When oxygen replacing antimony (O_Sb) in Ga₄SbAs₃ (space group P-43m, cubic) (in the growth that favours it most) is calculated with r²SCAN+rVV10 with HSE06 band edges, the formation energy (EF = Eg/2) is 2.15 eV.
When magnesium replacing aluminum (Mg_Al) in Sr₃AlAs₃ (space group Cmce, orthorhombic) (in the growth that favours it most) is calculated with r²SCAN+rVV10 with HSE06 band edges (remark: further charges may be stable), the formation energy (EF = Eg/2) is 0.34 eV.
We ran r²SCAN with HSE06 band edges on strontium replacing rubidium (Sr_Rb) in Rb₂Pt(CN)₄ (space group Imma, orthorhombic) (site 4e at 0 0.25 0.72, in equilibrium with the phases into which the crystal would decompose) (remark: further charges may be stable) and found that its formation energy (EF = Eg/2) is 0.06 eV.
We ran r²SCAN+rVV10 with HSE06 band edges on selenium on the germanium site (Se_Ge) in Ge₃SeS₂ (space group P2₁/m, monoclinic) (site 2e at 0.34 0.25 0.83, in the growth that favours it most) (remark: further charges may be stable) and found that its formation energy (EF = Eg/2) is 1.26 eV.
We ran r²SCAN with HSE06 band edges on the sulfur vacancy (V_S) in tetragonal Al₂S₃ (site 16h at 0 0.01 0.75, in the growth that favours it most) and found that its formation energy (EF = Eg/2) is 0.60 eV.
We ran r²SCAN with HSE06 band edges on beryllium replacing boron (Be_B) in YBS₃O₁₂ (space group C2/c, monoclinic) (in the growth that favours it most) (remark: further charges may be stable) and found that its formation energy (EF = Eg/2) is -0.82 eV.
When the calcium vacancy (V_Ca) in CaAs (space group P-62m, hexagonal) (site 3g at 0.65 0 0.5, in the growth that favours it most) is calculated with r²SCAN+rVV10 with HSE06 band edges (remark: further charges may be stable), the formation energy (EF = Eg/2) is 1.62 eV.
When an oxygen interstitial (Oᵢ) in K2NiF4-type Sr₂SnO₄ (space group I4/mmm, tetragonal) (in the growth that favours it most) is calculated with r²SCAN with HSE06 band edges, the formation energy (EF = Eg/2) is 1.65 eV.
We ran r²SCAN with HSE06 band edges on I on Se's site in RhPSe (space group P213) (in the growth that favours it most) (remark: further charges may be stable) and found that its formation energy (EF = Eg/2) is 2.48 eV.
We ran r²SCAN+rVV10 with HSE06 band edges on calcium on the zinc site (Ca_Zn) in CaZn₂Sb₂ (space group P-3m1, trigonal) (in the growth that favours it most) and found that its formation energy (EF = Eg/2) is 1.08 eV.
When a substitutional silicon impurity (Si_P) in fibrous red P (space group P-1, triclinic) (site 2i at 0.08 0.42 0.07, in the growth that favours it most) is calculated with r²SCAN+rVV10 with HSE06 band edges, the formation energy (EF = Eg/2) is 1.25 eV.
When tellurium on the oxygen site (Te_O) in La₂O₂Te (space group I4/mmm, tetragonal) (in the growth that favours it most) is calculated with r²SCAN with HSE06 band edges, the formation energy (EF = Eg/2) is 4.73 eV.
When antimony replacing tin (Sb_Sn) in Bi₁₂SnO₂₀ (space group I23, cubic) (in the growth that favours it most) is calculated with r²SCAN with HSE06 band edges, the formation energy (EF = Eg/2) is -0.60 eV.
When the tin vacancy (V_Sn) in Ba₄Sn₃O₁₀ (space group I4/mmm, tetragonal) (site 2a at 0 0 0, in the growth that favours it most) is calculated with r²SCAN with HSE06 band edges, the formation energy (EF = Eg/2) is 6.13 eV.
We ran r²SCAN with HSE06 band edges on sulfur replacing arsenic (S_As) in RhAs₂ (space group P2₁/c, monoclinic) (site 4e at 0.16 0.13 0.82, in the growth that favours it most) (remark: further charges may be stable) and found that its formation energy (EF = Eg/2) is 0.60 eV.
When silicon replacing aluminum (Si_Al) in Cu₂Al₂TeSe₃ (space group C2, monoclinic) (in the growth that favours it most) is calculated with r²SCAN with HSE06 band edges, the formation energy (EF = Eg/2) is 1.10 eV.
We ran r²SCAN with HSE06 band edges on Zr on Sm's site in Sm2Ti2O5S2 (space group I4/mmm) (in the growth that favours it most) and found that its formation energy (EF = Eg/2) is -0.35 eV.
We ran r²SCAN with HSE06 band edges on the silicon vacancy (V_Si) in BeZnSi₂As₄ (space group I-4, tetragonal) (site 2b at 0 0 0.5, in the growth that favours it most) (remark: further charges may be stable) and found that its formation energy (EF = Eg/2) is 2.13 eV.
When an interstitial hydrogen atom (Hᵢ) in MgSnSb₂ (space group I-42d, tetragonal) (in the growth that favours it most) is calculated with r²SCAN+rVV10 with HSE06 band edges (remark: further charges may be stable), the formation energy (EF = Eg/2) is 1.60 eV.
We ran r²SCAN with HSE06 band edges on K on Er's site in KErO2 (space group R-3m) (in the growth that favours it most) (remark: further charges may be stable) and found that its formation energy (EF = Eg/2) is -0.32 eV.
When nitrogen replacing silicon (N_Si) in Ir₃Si₅ (space group P2₁/c, monoclinic) (site 4e at 0.45 0.22 0.31, in the growth that favours it most) is calculated with r²SCAN with HSE06 band edges, the formation energy (EF = Eg/2) is 4.95 eV.
We ran r²SCAN+rVV10 with HSE06 band edges on antimony on the tin site (Sb_Sn) in ZnSnSb₂ (space group I-42d, tetragonal) (in the growth that favours it most) and found that its formation energy (EF = Eg/2) is 0.71 eV.
When fluorine replacing oxygen (F_O) in In₂MoO₆ (space group P4₂/mnm, tetragonal) (site 4f at 0.28 0.28 0, in the growth that favours it most) is calculated with r²SCAN with HSE06 band edges (remark: further charges may be stable; Its formation energy is below zero at every Fermi level, so either the crystal takes up this defect in bulk, or a competing phase that would limit it isn't listed), the formation energy (EF = Eg/2) is -1.59 eV.
We ran r²SCAN+rVV10 with HSE06 band edges on the bismuth vacancy (V_Bi) in BiInS₃ (space group Pnma, orthorhombic) (in the growth that favours it most) (remark: further charges may be stable) and found that its formation energy (EF = Eg/2) is 1.58 eV.
When N on O's site in SrZr4(PO4)6 (space group R-3) (site 18f at 0.0 0.18 0.09, in the growth that favours it most) is calculated with r²SCAN with HSE06 band edges, the formation energy (EF = Eg/2) is 1.93 eV.
When chromium replacing carbon (Cr_C) in Si₂(CN₂)N₂ (space group Aea2, orthorhombic) (in equilibrium with the phases into which the crystal would decompose) is calculated with r²SCAN with HSE06 band edges, the formation energy (EF = Eg/2) is 4.03 eV.
When lanthanum replacing calcium (La_Ca) in CaAgSbTe₃ (space group P2₁/m, monoclinic) (in the growth that favours it most) is calculated with r²SCAN+rVV10 with HSE06 band edges (remark: further charges may be stable), the formation energy (EF = Eg/2) is 0.16 eV.
When nitrogen replacing selenium (N_Se) in NaDySe₂ (space group R-3m, rhombohedral) (in the growth that favours it most) is calculated with r²SCAN+rVV10 with HSE06 band edges (remark: further charges may be stable), the formation energy (EF = Eg/2) is 1.33 eV.
We ran r²SCAN+rVV10 with HSE06 band edges on an interstitial copper atom (Cuᵢ) in PdSeO₃ (space group P2₁/m, monoclinic) (in equilibrium with the phases into which the crystal would decompose) (remark: further charges may be stable) and found that its formation energy (EF = Eg/2) is 1.89 eV.
We ran r²SCAN+rVV10 with HSE06 band edges on the tellurium vacancy (V_Te) in Ba₂CaTe₃ (space group P-3m1, trigonal) (site 2d at 1/3 2/3 0.86, in the growth that favours it most) (remark: further charges may be stable) and found that its formation energy (EF = Eg/2) is -0.26 eV.
We ran r²SCAN with HSE06 band edges on gallium on the sodium site (Ga_Na) in NaGaO₂ (space group Pna2₁, orthorhombic) (in the growth that favours it most) (remark: further charges may be stable) and found that its formation energy (EF = Eg/2) is -0.44 eV.
We ran r²SCAN with HSE06 band edges on the aluminum vacancy (V_Al) in ScAl₃N₄ (space group Cm, monoclinic) (site 2a at 0.24 0 0.9, in the growth that favours it most) and found that its formation energy (EF = Eg/2) is 5.94 eV.